Calculated properties

Q: What does GGA-PBEsol give for orthorhombic CrAsSe (space group Pca2₁) (spins parallel)?
A: The cell length a is 6.023 Å, the lattice constant b is 6.044 Å, the c is 6.016 Å, the mass density is 6.245 g/cc and the average nearest-neighbour interatomic distance is 2.473 Å.

Q: What does r²SCAN give for monoclinic Ca₂NpN₃ (space group C2/m)?
A: The saturation magnetic polarisation Js is 0.26 T and the spin polarisation P(EF) is 100 %.

Q: What does r²SCAN+rVV10 give for MnPt2Ni9 (space group P-3m1)?
A: The electronic DOS in a window of about ±0.4 eV centered on the Fermi energy is 0.810 states/eV per atom, the spin polarization near EF is -59.56 % and the maximum site-projected spin moment is 3.805 μ_B.

Q: What does r²SCAN give for MAX-phase Ti₂AlN?
A: The phonon cutoff energy is 77 meV.

Q: What does r²SCAN+rVV10 give for AgHg2ScSe3S (space group Cm)?
A: The direction-averaged hole mass mh (harmonic mean) is 0.658 m₀.

Task: estimate the r²SCAN result for orthorhombic ZrFeAl₄ (space group Pmma) (remark: metallic, and in good metals electrons carry most of the heat).
Answer: Pugh ratio (K/G) 1.58, compressional wave velocity 6.85 km s⁻¹, transverse wave speed cT 4.02 km s⁻¹, average speed of sound 4.45 km s⁻¹, Debye temperature (ΘD) 528 K and glass limit of κ_lat 1.3 W/(m K)

Q: What does r²SCAN + spin-orbit coupling give for conduction electrons in tetragonal strontium hydride bromide (space group P4/nmm)?
A: The maximum power factor per unit relaxation time (PF/τ) for Seebeck magnitudes ≥ 100 μV/K at room temperature is 3.2 ×10¹⁰ W/(m K² s), the maximum power factor per unit relaxation time (PF/τ) for Seebeck magnitudes ≥ 100 μV/K at 600 K is 9.1 ×10¹⁰ W/(m K² s) and the maximum power factor per unit relaxation time (PF/τ) for Seebeck magnitudes ≥ 100 μV/K at 900 K is 24 ×10¹⁰ W/(m K² s).

Task: estimate the r²SCAN result for orthorhombic VMo₂B₂ (space group Cmmm).
Answer: Re εr at 633 nm wavelength 0.32 and imaginary permittivity ε″ at 633 nm 23

Q: What does r²SCAN give for tetragonal YPt₇P₂ (space group I4/mmm)?
A: The bulk modulus K is 205 GPa.

Q: What does r²SCAN+rVV10 give for orthorhombic Pb₃O₂I₂ (space group Pnma)?
A: The hull distance is 0.0 meV per atom, the cohesive energy is 3.66 eV atom⁻¹, the mass density is 7.57 g/cc and the ΔEf with SOC is -0.990 eV atom⁻¹.

Q: What does r²SCAN+rVV10 shifted to the HSE06 gap give for monoclinic CdGaBrCl₄ (space group C2/m)?
A: The static index of refraction (electronic only) is 1.66, the high-frequency dielectric constant is 2.76, the 589 nm refractive index is 1.69, the birefringence Δn at long wavelengths is 0.064, the birefringence Δn at 589 nm is 0.069 and the Abbe value is 33.

Task: estimate the r²SCAN+U result for monoclinic KFeTc₂O₈ (space group C2/m).
Answer: Re εr at 633 nm wavelength 3.3 and imaginary permittivity ε″ at 633 nm 0.52

Q: What does r²SCAN + spin-orbit coupling give for conduction electrons in monoclinic ordered Bi₂Se₂.₅S₀.₅ (space group C2/m) (remark: The undoped crystal's own electrons and holes change the coefficient by 10 μV/K or more up to 10¹⁹ per cm³ at 300 K, up to 10²⁰ at 600 K and up to 10²⁰ at 900 K, and the second set's often at heavier doping and lower temperature too. Those values hang on the overlap, and on giving electrons and holes the same relaxation time. r2SCAN can close a real gap. HSE06 gives these bands a gap of 0.07 eV)?
A: The peak thermoelectric power factor per relaxation time at room temperature is 6.7 ×10¹⁰ W/(m K² s), the peak thermoelectric power factor per relaxation time at 600 K is 15 ×10¹⁰ W/(m K² s) and the peak thermoelectric power factor per relaxation time at 900 K is 24 ×10¹⁰ W/(m K² s).

Q: What does r²SCAN give for the (01-12) surface plane of rhombohedral ScIn(BO₃)₂ (space group R-3) (half a layer of O termination above half a layer of B₂O₂, half a layer of O and ScIn)?
A: The specific surface energy is 1.08 J/m2.

Q: What does r²SCAN give for orthorhombic NbRuP (space group Pnma)?
A: The ε2^inter(3 eV) is 22 and the ε2^inter(5 eV) is 11.

Task: estimate the r²SCAN result for MgInGa14 (space group Amm2).
Answer: magnitude of e²qQ/h at the In site 49.1 MHz and highest pure quadrupole resonance frequency of indium 8.13 MHz

Task: estimate the r²SCAN+rVV10 result for orthorhombic Mo₂C (101) on tetragonal RbN₃ (100).
Answer: smallest cross-interface atomic separation 2.22 Å and interface dipole Δ 1.69 eV

Q: What does EAM (force field) give for cubic Cu₇Ag (space group Fm-3m)?
A: The longitudinal wave velocity of the polycrystalline aggregate is 3.942 km s⁻¹, the speed of sound (shear waves, polycrystal) is 1.519 km s⁻¹ and the θD from the mean sound velocity is 220.0 K.

Q: What does HSE03+SOC give for orthorhombic Mo₄IrPt₃ (space group Amm2)?
A: The electronic DOS in a window of about ±0.2 eV centered on the Fermi energy is 0.461 states/eV per atom.

Q: What does r²SCAN give for YNiRu2C (space group P4/mmm)?
A: The C 2p electron count per atom (filled states) is 3.3 and the occupied C 2p band centre relative to EF is -5.48 eV.

Task: estimate the r²SCAN result for cementite-type Cr₃C.
Answer: one-dimensional rms displacement of Cr atoms at 0 K 0.038 Å and one-dimensional rms displacement of C atoms at 0 K 0.055 Å

Task: estimate the HSE result for BaBO2(OH) (space group P21/c).
Answer: calculated smallest direct gap 5.87 eV and bandgap calculated with spin–orbit coupling (SOC) 5.77 eV

Q: What does r²SCAN give for the (1-11) surface plane of triclinic Ta₃₅WN₁₈ (space group P1)?
A: The specific surface energy is 2.80 J/m2.

Task: estimate the HSE result for the (110) surface of MgZnO2 (space group Pna21) (ending in ZnO over MgO, from the bulk band edges).
Answer: surface ionization potential (IP) 6.88 eV